DFT results

CdFe4V2O12 (space group Cmce, orthorhombic) was studied in r²SCAN+U, where its conventional cell volume equals 927.2 Å³ and its number of formula units Z equals 4.

Within DFT (r2SCAN), orthorhombic CsPbCl3 (space group Pnma) is found to have a conventional cell volume of 711.4 Å³ and a number of formula units Z of 4.

Within DFT (r2SCAN), tausonite (strontium titanium oxide) is found to have a conventional cell volume of 59.98 Å³ and a number of atoms in the cell of 5.

Within HSEsol, CsGaSe2 (space group I-4m2, tetragonal) is found to have a conventional cell volume (8 atoms) of 228.3 Å³ and a volume per atom of 28.54 Å³.

AgInUTe3 (space group Cmcm, orthorhombic) was studied in r²SCAN+rVV10, where its conventional cell volume (Z = 4) equals 741.8 Å³.

Within DFT-PBE, TaSiCSn (space group P3m1, trigonal) is found to have a conventional cell volume (8 atoms) of 136.2 Å³.

Within DFT-PBE, FeNi2O4 (space group Fd-3m) (remark: doubtful) is found to have a conventional cell volume of 535.7 Å³ and a number of atoms in the cell of 56.

bcc strontium was studied in PET-OMAD-S (machine-learned potential), where its conventional cell volume equals 102.1 Å³ and its number of atoms in the cell equals 2.

Zr4C3P (space group Pm-3m, cubic) was studied in hybrid DFT (HSE06), where its conventional cell volume equals 114.4 Å³ and its number of atoms in the cell equals 8.

Within rev-vdW-DF2, Y2SSe2 (space group R3m, rhombohedral) is found to have a conventional cell volume (hexagonal axes) of 406.8 Å³, a number of formula units Z of 3 and a volume per atom of 27.12 Å³.

Sn16O31S (space group Fmm2) was studied in r²SCANh, where its conventional cell volume (192 atoms) equals 2350 Å³ and its volume per atom equals 12.24 Å³.

InGaAlSb3 (space group Imm2) was studied in DFT (LDA), where its conventional cell volume (Z = 2) equals 358.6 Å³ and its volume per atom equals 29.88 Å³.

MgAlSi4 (space group P2/m) was studied in DFT (r2SCAN), where its conventional cell volume equals 109.4 Å³ and its number of formula units Z equals 1.

InSbTeSSe (space group Pm, monoclinic) was studied in HSE06+D3(BJ), where its conventional cell volume equals 281.3 Å³ and its number of atoms in the cell equals 10.

Lu2Pd2In (space group P4/mbm, tetragonal) was studied in DFT (r2SCAN), where its conventional cell volume (10 atoms) equals 207.9 Å³ and its volume per atom equals 20.79 Å³.

iron sesquioxide (space group C2, monoclinic) was studied in DFT-PBE, where its conventional cell volume (Z = 8) equals 434.4 Å³ and its volume per atom equals 10.86 Å³.

Within PBE+D3, In2AlAs2Sb (space group Imm2, orthorhombic) is found to have a conventional cell volume of 346.3 Å³ and a number of formula units Z of 2.

Within r²SCAN+rVV10, Ac2SnAt2 (space group R-3m, rhombohedral) is found to have a conventional cell volume (hexagonal axes) of 683.5 Å³, a number of formula units Z of 3 and a volume per atom of 45.57 Å³.

Within r²SCAN+rVV10, CrSO6 (space group P4mm, tetragonal) is found to have a conventional cell volume of 96.72 Å³ and a number of atoms in the cell of 8.

barium sulphide (space group P63/mmc, hexagonal) was studied in PET-OMat-S (machine-learned potential), where its conventional cell volume (Z = 2) equals 135.4 Å³.

ScZnPS (space group P3m1) was studied in DFT (r2SCAN), where its conventional cell volume (4 atoms) equals 77.32 Å³.

Within DFT (r2SCAN), Ti4WC5 (space group R-3m) is found to have a conventional cell volume (hexagonal axes, Z = 3) of 304.8 Å³ and a volume per atom of 10.16 Å³.

Within PET-MAD-S 1.6 (machine-learned potential), In3BP4 (space group Amm2, orthorhombic) is found to have a conventional cell volume of 348.4 Å³, a number of formula units Z of 2 and a volume per atom of 21.78 Å³.

CoInCu (space group P3m1) was studied in DFT-PBE, where its conventional cell volume equals 46.12 Å³, its number of atoms in the cell equals 3 and its volume per atom equals 15.37 Å³.

Within r²SCAN+rVV10, SbAsO4 (space group C2/c) is found to have a conventional cell volume of 294.7 Å³ and a number of formula units Z of 4.

Ga4AlN2As3 (space group R3m, rhombohedral) was studied in DFT (r2SCAN), where its conventional cell volume (hexagonal axes, 30 atoms) equals 537.3 Å³.

fluorite-type cobalt disilicide was studied in DFT-PBE, where its conventional cell volume (12 atoms) equals 155.0 Å³.

Within DFT (r2SCAN), Co13Ni16 (space group I-43m, cubic) is found to have a conventional cell volume (58 atoms) of 626.4 Å³.

KTh2SbTe3 (space group Cc, monoclinic) was studied in r²SCAN+rVV10, where its conventional cell volume (28 atoms) equals 887.9 Å³.

Li2Pd3SSe8 (space group R-3m, rhombohedral) was studied in MACE-MPA-0 (machine-learned potential), where its conventional cell volume (hexagonal axes) equals 927.2 Å³ and its number of formula units Z equals 3.

La3AuO6 (space group P2/m, monoclinic) was studied in DFT (r2SCAN), where its conventional cell volume equals 155.1 Å³, its number of atoms in the cell equals 10 and its volume per atom equals 15.51 Å³.

tantalum monophosphide (space group I41md, tetragonal) was studied in DFT-PBE, where its conventional cell volume equals 127.1 Å³ and its number of formula units Z equals 4.